1. InAsSe3 in C2/m, electrons: r2SCAN with spin–orbit coupling (remark: The undoped crystal's own electrons and holes change the coefficient by 10 μV/K or more up to 10¹⁹ per cm³ at 600 K and up to 10¹⁹ at 900 K, and the second set's often at heavier doping and lower temperature too. Those values hang on the gap, and on giving electrons and holes the same relaxation time. r2SCAN usually makes a gap too narrow. HSE06 gives these bands a gap of 0.87 eV) highest power factor over relaxation time (300 K) 6.8 ×10¹⁰ W/(m K² s)
2. diamond cubic Si, p-type conduction: r2SCAN with spin–orbit coupling (remark: The undoped crystal's own electrons and holes change the coefficient by 10 μV/K or more up to 10¹⁹ per cm³ at 900 K, and the second set's often at heavier doping and lower temperature too. Those values hang on the gap, and on giving electrons and holes the same relaxation time. r2SCAN usually makes a gap too narrow. HSE06 gives these bands a gap of 1.13 eV) highest power factor over relaxation time (300 K) 16 ×10¹⁰ W/(m K² s), highest power factor over relaxation time (600 K) 42 ×10¹⁰ W/(m K² s), highest power factor over relaxation time (900 K) 75 ×10¹⁰ W/(m K² s)
3. monoclinic SbSe2 in #12, electron transport: HSE06 with spin–orbit coupling highest power factor over relaxation time (with a coefficient of at least 100 microvolt per K, 300 K) 4.5 ×10¹⁰ W/(m K² s)
4. ScAlTeO6 in P-31c, electrons: HSE06 with spin–orbit coupling highest power factor over relaxation time (300 K) 14 ×10¹⁰ W/(m K² s), highest power factor over relaxation time (600 K) 32 ×10¹⁰ W/(m K² s), highest power factor over relaxation time (900 K) 47 ×10¹⁰ W/(m K² s)
5. Au2SbS2 in C2/m, electrons: r2SCAN with spin–orbit coupling (remark: The undoped crystal's own electrons and holes change the coefficient by 10 μV/K or more up to 10¹⁹ per cm³ at 900 K, and the second set's often at heavier doping and lower temperature too. Those values hang on the gap, and on giving electrons and holes the same relaxation time. r2SCAN usually makes a gap too narrow. HSE06 gives these bands a gap of 1.18 eV) highest power factor over relaxation time (300 K) 9.9 ×10¹⁰ W/(m K² s), highest power factor over relaxation time (600 K) 19 ×10¹⁰ W/(m K² s), highest power factor over relaxation time (900 K) 29 ×10¹⁰ W/(m K² s)
6. tetragonal HgAl2S4 in #82, p-type conduction: r2SCAN with spin–orbit coupling highest power factor over relaxation time (300 K) 32 ×10¹⁰ W/(m K² s), highest power factor over relaxation time (600 K) 39 ×10¹⁰ W/(m K² s), highest power factor over relaxation time (900 K) 40 ×10¹⁰ W/(m K² s)
7. tetragonal RbInTe2 in #140, p-type conduction: r2SCAN with spin–orbit coupling highest power factor over relaxation time (300 K) 7.5 ×10¹⁰ W/(m K² s), highest power factor over relaxation time (600 K) 21 ×10¹⁰ W/(m K² s), highest power factor over relaxation time (900 K) 31 ×10¹⁰ W/(m K² s)
8. Ca4P6N12S in I-43m, holes: r2SCAN with spin–orbit coupling highest power factor over relaxation time (300 K) 16 ×10¹⁰ W/(m K² s), highest power factor over relaxation time (600 K) 29 ×10¹⁰ W/(m K² s), highest power factor over relaxation time (900 K) 34 ×10¹⁰ W/(m K² s)
9. Hg2SnSe4 in I-4, holes: r2SCAN with spin–orbit coupling (remark: The undoped crystal's own electrons and holes change the coefficient by 10 μV/K or more up to 10¹⁸ per cm³ at 600 K and up to 10¹⁹ at 900 K, and the second set's often at heavier doping and lower temperature too. Those values, of which some even have their sign reversed, hang on the gap, and on giving electrons and holes the same relaxation time. r2SCAN usually makes a gap too narrow. HSE06 gives these bands a gap of 0.91 eV) highest power factor over relaxation time (300 K) 8.4 ×10¹⁰ W/(m K² s), highest power factor over relaxation time (600 K) 30 ×10¹⁰ W/(m K² s), highest power factor over relaxation time (900 K) 53 ×10¹⁰ W/(m K² s)
10. monoclinic Ta2PdSe6 in #12, electron transport: r2SCAN with spin–orbit coupling (remark: The undoped crystal's own electrons and holes change the coefficient by 10 μV/K or more up to 10²¹ per cm³ at 300 K, up to 10²¹ at 600 K and up to 10²¹ at 900 K, and the second set's often at heavier doping and lower temperature too. Those values hang on the overlap, and on giving electrons and holes the same relaxation time. r2SCAN can close a real gap) highest power factor over relaxation time (300 K) 1.1 ×10¹⁰ W/(m K² s), highest power factor over relaxation time (600 K) 1.9 ×10¹⁰ W/(m K² s), highest power factor over relaxation time (900 K) 3.9 ×10¹⁰ W/(m K² s)
11. orthorhombic ZnCrO4 in #63, electron transport: r2SCAN with spin–orbit coupling highest power factor over relaxation time (300 K) 11 ×10¹⁰ W/(m K² s), highest power factor over relaxation time (600 K) 26 ×10¹⁰ W/(m K² s), highest power factor over relaxation time (900 K) 32 ×10¹⁰ W/(m K² s)
12. M-fergusonite PrNbO4, p-type conduction: hybrid DFT (HSE06) highest power factor over relaxation time (300 K) 14 ×10¹⁰ W/(m K² s), highest power factor over relaxation time (600 K) 26 ×10¹⁰ W/(m K² s), highest power factor over relaxation time (900 K) 32 ×10¹⁰ W/(m K² s)
13. rhombohedral BiAlF6 in #148, electron transport: HSE06 with spin–orbit coupling (remark: The electrons are so heavy that they may hop rather than move in bands, which the calculation assumes) highest power factor over relaxation time (300 K) 14 ×10¹⁰ W/(m K² s), highest power factor over relaxation time (600 K) 12 ×10¹⁰ W/(m K² s), highest power factor over relaxation time (900 K) 8.7 ×10¹⁰ W/(m K² s)
14. tetragonal Cu2MoTe4 in #121, p-type conduction: r2SCAN with spin–orbit coupling (remark: The undoped crystal's own electrons and holes change the coefficient by 10 μV/K or more up to 10¹⁹ per cm³ at 600 K and up to 10²⁰ at 900 K, and the second set's often at heavier doping and lower temperature too. Those values hang on the gap, and on giving electrons and holes the same relaxation time. r2SCAN usually makes a gap too narrow. HSE06 gives these bands a gap of 0.71 eV) highest power factor over relaxation time (300 K) 6.6 ×10¹⁰ W/(m K² s), highest power factor over relaxation time (600 K) 20 ×10¹⁰ W/(m K² s), highest power factor over relaxation time (900 K) 36 ×10¹⁰ W/(m K² s)
15. CuAu-ordered Ga2SbAs in P-4m2, holes: r2SCAN with spin–orbit coupling (remark: The undoped crystal's own electrons and holes change the coefficient by 10 μV/K or more up to 10¹⁹ per cm³ at 600 K and up to 10¹⁹ at 900 K, and the second set's often at heavier doping and lower temperature too. Those values, of which some even have their sign reversed, hang on the gap, and on giving electrons and holes the same relaxation time. r2SCAN usually makes a gap too narrow. HSE06 gives these bands a gap of 0.47 eV) highest power factor over relaxation time (300 K) 4.9 ×10¹⁰ W/(m K² s), highest power factor over relaxation time (600 K) 19 ×10¹⁰ W/(m K² s), highest power factor over relaxation time (900 K) 41 ×10¹⁰ W/(m K² s)
16. rhombohedral CdIn4As4Se in #160, p-type conduction: r2SCAN with spin–orbit coupling (remark: The undoped crystal's own electrons and holes change the coefficient by 10 μV/K or more up to 10¹⁸ per cm³ at 300 K, up to 10¹⁹ at 600 K and up to 10²⁰ at 900 K, and the second set's often at heavier doping and lower temperature too. Those values, of which some even have their sign reversed, hang on the gap, and on giving electrons and holes the same relaxation time. r2SCAN usually makes a gap too narrow. HSE06 gives these bands a gap of 0.35 eV) highest power factor over relaxation time (300 K) 4.6 ×10¹⁰ W/(m K² s), highest power factor over relaxation time (600 K) 14 ×10¹⁰ W/(m K² s)